Q: What does HSE06+SOC give for electrons in the conduction band of rhombohedral KPd₂O₃ (space group R-3m)?
A: The S at carrier concentration 1e+18 cm⁻³ and T = 600 K is -790 μV/K, the S at carrier concentration 1e+19 cm⁻³ and T = 600 K is -592 μV/K, the S at carrier concentration 1e+20 cm⁻³ and T = 600 K is -393 μV/K and the S at carrier concentration 1e+21 cm⁻³ and T = 600 K is -194 μV/K.

Q: What does r²SCAN+SOC give for electrons in RbSnIO6 (space group P6322)?
A: The S at carrier concentration 1e+18 cm⁻³ and T = 600 K is -523 μV/K, the S at carrier concentration 1e+19 cm⁻³ and T = 600 K is -327 μV/K, the S at carrier concentration 1e+20 cm⁻³ and T = 600 K is -148 μV/K and the S at carrier concentration 1e+21 cm⁻³ and T = 600 K is -43 μV/K.

Q: What does HSE06+SOC give for hole carriers in trigonal ordered Mg₀.₅Zn₀.₅O (space group P3m1)?
A: The S at carrier concentration 1e+18 cm⁻³ and T = 600 K is 817 μV/K, the S at carrier concentration 1e+19 cm⁻³ and T = 600 K is 619 μV/K, the S at carrier concentration 1e+20 cm⁻³ and T = 600 K is 422 μV/K and the S at carrier concentration 1e+21 cm⁻³ and T = 600 K is 233 μV/K.

Task: estimate the HSE06+SOC result for electrons in BaNb2O6 (space group C2221).
Answer: S at carrier concentration 1e+18 cm⁻³ and T = 600 K -741 μV/K, S at carrier concentration 1e+19 cm⁻³ and T = 600 K -543 μV/K, S at carrier concentration 1e+20 cm⁻³ and T = 600 K -344 μV/K and S at carrier concentration 1e+21 cm⁻³ and T = 600 K -144 μV/K

Q: What does HSE06+SOC give for electrons in the conduction band of orthorhombic ordered Sb₂Se₁.₅S₁.₅ (space group Pmc2₁)?
A: The S at carrier concentration 1e+18 cm⁻³ and T = 600 K is -578 μV/K, the S at carrier concentration 1e+19 cm⁻³ and T = 600 K is -381 μV/K, the S at carrier concentration 1e+20 cm⁻³ and T = 600 K is -188 μV/K and the S at carrier concentration 1e+21 cm⁻³ and T = 600 K is -28 μV/K.

Q: What does r²SCAN+SOC give for hole carriers in triclinic BaAu₂SnSe₃S (space group P1) (remark: The undoped crystal's own electrons and holes change the coefficient by 10 μV/K or more up to 10¹⁸ per cm³ at 900 K, and the second set's often at heavier doping and lower temperature too. Those values hang on the gap, and on giving electrons and holes the same relaxation time. r2SCAN usually makes a gap too narrow. HSE06 gives these bands a gap of 1.29 eV)?
A: The S at carrier concentration 1e+18 cm⁻³ and T = 600 K is 529 μV/K, the S at carrier concentration 1e+19 cm⁻³ and T = 600 K is 333 μV/K, the S at carrier concentration 1e+20 cm⁻³ and T = 600 K is 149 μV/K and the S at carrier concentration 1e+21 cm⁻³ and T = 600 K is 35 μV/K.

Task: estimate the HSE06+SOC result for electrons in the conduction band of orthorhombic CdCrO₄ (space group Cmcm).
Answer: S at carrier concentration 1e+18 cm⁻³ and T = 600 K -757 μV/K, S at carrier concentration 1e+19 cm⁻³ and T = 600 K -559 μV/K, S at carrier concentration 1e+20 cm⁻³ and T = 600 K -363 μV/K and S at carrier concentration 1e+21 cm⁻³ and T = 600 K -182 μV/K

Task: estimate the r²SCAN+SOC result for holes in ScGa3N4 (space group Cm).
Answer: S at carrier concentration 1e+18 cm⁻³ and T = 600 K 760 μV/K, S at carrier concentration 1e+19 cm⁻³ and T = 600 K 561 μV/K, S at carrier concentration 1e+20 cm⁻³ and T = 600 K 364 μV/K and S at carrier concentration 1e+21 cm⁻³ and T = 600 K 177 μV/K

Q: What does r²SCAN+SOC give for electrons in the conduction band of rhombohedral ordered Hg₀.₅Zn₀.₅O (space group R-3m) (remark: The undoped crystal's own electrons and holes change the coefficient by 10 μV/K or more up to 10¹⁸ per cm³ at 900 K, and the second set's often at heavier doping and lower temperature too. Those values hang on the gap, and on giving electrons and holes the same relaxation time. r2SCAN usually makes a gap too narrow. HSE06 gives these bands a gap of 2.28 eV)?
A: The S at carrier concentration 1e+18 cm⁻³ and T = 600 K is -468 μV/K, the S at carrier concentration 1e+19 cm⁻³ and T = 600 K is -274 μV/K and the S at carrier concentration 1e+20 cm⁻³ and T = 600 K is -111 μV/K.

Q: What does r²SCAN+SOC give for hole carriers in delafossite-type CuTaN₂ (remark: The undoped crystal's own electrons and holes change the coefficient by 10 μV/K or more up to 10¹⁸ per cm³ at 600 K and up to 10¹⁹ at 900 K, and the second set's often at heavier doping and lower temperature too. Those values hang on the gap, and on giving electrons and holes the same relaxation time. r2SCAN usually makes a gap too narrow. HSE06 gives these bands a gap of 1.45 eV)?
A: The S at carrier concentration 1e+18 cm⁻³ and T = 600 K is 508 μV/K, the S at carrier concentration 1e+19 cm⁻³ and T = 600 K is 330 μV/K, the S at carrier concentration 1e+20 cm⁻³ and T = 600 K is 203 μV/K and the S at carrier concentration 1e+21 cm⁻³ and T = 600 K is 142 μV/K.

Q: What does r²SCAN+SOC give for hole carriers in tetragonal AgTaF₆ (space group P4₂/mcm) (remark: The holes are so heavy that they may hop rather than move in bands, which the calculation assumes)?
A: The S at carrier concentration 1e+18 cm⁻³ and T = 600 K is 827 μV/K, the S at carrier concentration 1e+19 cm⁻³ and T = 600 K is 628 μV/K, the S at carrier concentration 1e+20 cm⁻³ and T = 600 K is 430 μV/K and the S at carrier concentration 1e+21 cm⁻³ and T = 600 K is 230 μV/K.

Q: What does HSE06+SOC give for hole carriers in tetragonal Tl₂TeBr₆ (space group P4/mnc)?
A: The S at carrier concentration 1e+18 cm⁻³ and T = 600 K is 768 μV/K, the S at carrier concentration 1e+19 cm⁻³ and T = 600 K is 569 μV/K, the S at carrier concentration 1e+20 cm⁻³ and T = 600 K is 371 μV/K and the S at carrier concentration 1e+21 cm⁻³ and T = 600 K is 168 μV/K.

Q: What does r²SCAN+SOC give for electrons in the conduction band of rhombohedral SnSiO₃ (space group R-3)?
A: The S at carrier concentration 1e+18 cm⁻³ and T = 600 K is -693 μV/K, the S at carrier concentration 1e+19 cm⁻³ and T = 600 K is -494 μV/K, the S at carrier concentration 1e+20 cm⁻³ and T = 600 K is -296 μV/K and the S at carrier concentration 1e+21 cm⁻³ and T = 600 K is -105 μV/K.

Q: What does r²SCAN+SOC give for electrons in the conduction band of tetragonal BeCN₂ (space group I-42d)?
A: The S at carrier concentration 1e+18 cm⁻³ and T = 600 K is -648 μV/K, the S at carrier concentration 1e+19 cm⁻³ and T = 600 K is -450 μV/K, the S at carrier concentration 1e+20 cm⁻³ and T = 600 K is -259 μV/K and the S at carrier concentration 1e+21 cm⁻³ and T = 600 K is -110 μV/K.

Q: What does r²SCAN+SOC give for electrons in Cu2ZrSeS2 (space group C2/m) (remark: The undoped crystal's own electrons and holes change the coefficient by 10 μV/K or more up to 10¹⁸ per cm³ at 600 K and up to 10¹⁹ at 900 K, and the second set's often at heavier doping and lower temperature too. Those values hang on the gap, and on giving electrons and holes the same relaxation time. r2SCAN usually makes a gap too narrow. HSE06 gives these bands a gap of 1.23 eV)?
A: The S at carrier concentration 1e+18 cm⁻³ and T = 600 K is -579 μV/K, the S at carrier concentration 1e+19 cm⁻³ and T = 600 K is -400 μV/K, the S at carrier concentration 1e+20 cm⁻³ and T = 600 K is -212 μV/K and the S at carrier concentration 1e+21 cm⁻³ and T = 600 K is -42 μV/K.

Task: estimate the HSE06+SOC result for electrons in the conduction band of monoclinic TeO₃ (space group C2/m).
Answer: S at carrier concentration 1e+18 cm⁻³ and T = 600 K -485 μV/K, S at carrier concentration 1e+19 cm⁻³ and T = 600 K -290 μV/K and S at carrier concentration 1e+20 cm⁻³ and T = 600 K -119 μV/K

Q: What does HSE06+SOC give for holes in CaSn(BO3)2 (space group R-3)?
A: The S at carrier concentration 1e+18 cm⁻³ and T = 600 K is 835 μV/K, the S at carrier concentration 1e+19 cm⁻³ and T = 600 K is 637 μV/K, the S at carrier concentration 1e+20 cm⁻³ and T = 600 K is 439 μV/K and the S at carrier concentration 1e+21 cm⁻³ and T = 600 K is 242 μV/K.

Q: What does HSE06+SOC give for holes in rock-salt SrSe (space group Fm-3m)?
A: The S at carrier concentration 1e+18 cm⁻³ and T = 600 K is 590 μV/K, the S at carrier concentration 1e+19 cm⁻³ and T = 600 K is 393 μV/K, the S at carrier concentration 1e+20 cm⁻³ and T = 600 K is 205 μV/K and the S at carrier concentration 1e+21 cm⁻³ and T = 600 K is 75 μV/K.

Task: estimate the r²SCAN+SOC result for electrons in the conduction band of tetragonal Ti₃Pt₄Sb₄ (space group I-42m) (remark: The undoped crystal's own electrons and holes change the coefficient by 10 μV/K or more up to 10¹⁹ per cm³ at 900 K, and the second set's often at heavier doping and lower temperature too. Those values hang on the gap, and on giving electrons and holes the same relaxation time. HSE06 gives these bands a gap of 1.37 eV).
Answer: S at carrier concentration 1e+18 cm⁻³ and T = 600 K -634 μV/K, S at carrier concentration 1e+19 cm⁻³ and T = 600 K -442 μV/K, S at carrier concentration 1e+20 cm⁻³ and T = 600 K -259 μV/K and S at carrier concentration 1e+21 cm⁻³ and T = 600 K -130 μV/K

Q: What does HSE06+SOC give for electrons in HBO2 (space group P21/c)?
A: The S at carrier concentration 1e+18 cm⁻³ and T = 600 K is -519 μV/K, the S at carrier concentration 1e+19 cm⁻³ and T = 600 K is -324 μV/K, the S at carrier concentration 1e+20 cm⁻³ and T = 600 K is -152 μV/K and the S at carrier concentration 1e+21 cm⁻³ and T = 600 K is -71 μV/K.

Task: estimate the HSE06 result for electrons in the conduction band of rhombohedral KTbS₂ (space group R-3m).
Answer: S at carrier concentration 1e+18 cm⁻³ and T = 600 K -622 μV/K, S at carrier concentration 1e+19 cm⁻³ and T = 600 K -425 μV/K, S at carrier concentration 1e+20 cm⁻³ and T = 600 K -233 μV/K and S at carrier concentration 1e+21 cm⁻³ and T = 600 K -82 μV/K

Q: What does r²SCAN+SOC give for electrons in the conduction band of orthorhombic Sr₃WN₄ (space group Pmn2₁)?
A: The S at carrier concentration 1e+18 cm⁻³ and T = 600 K is -604 μV/K, the S at carrier concentration 1e+19 cm⁻³ and T = 600 K is -406 μV/K, the S at carrier concentration 1e+20 cm⁻³ and T = 600 K is -213 μV/K and the S at carrier concentration 1e+21 cm⁻³ and T = 600 K is -70 μV/K.

Q: What does HSE06+SOC give for electrons in the conduction band of orthorhombic ordered CaTe₀.₈S₀.₂ (space group Immm)?
A: The S at carrier concentration 1e+18 cm⁻³ and T = 600 K is -570 μV/K, the S at carrier concentration 1e+19 cm⁻³ and T = 600 K is -373 μV/K, the S at carrier concentration 1e+20 cm⁻³ and T = 600 K is -184 μV/K and the S at carrier concentration 1e+21 cm⁻³ and T = 600 K is -59 μV/K.

Task: estimate the HSE06+SOC result for electrons in ScGa7N8 (space group Cm).
Answer: S at carrier concentration 1e+18 cm⁻³ and T = 600 K -390 μV/K, S at carrier concentration 1e+19 cm⁻³ and T = 600 K -201 μV/K and S at carrier concentration 1e+20 cm⁻³ and T = 600 K -65 μV/K